Simulation summary

MgMn2MoO6 in R3; r²SCAN+U; formation energy: -2.23 eV/atom
CrP in P63/mmc, #194; r²SCAN; magnetic moment: 0.00 μB/atom